PBEsol+DMFT at 600 K, paramagnetic run on T′-phase La₂CuO₄, double counting: following, kelvin: 600 finished: long-time local moment from DMFT = 0.2 μB, maximum instantaneous local moment along a single axis (DMFT) = 0.73 μB